First-principles data

- cubic AlGa2 (Fm-3m): WC unit-cell volume (12 atoms) 235.4 Å³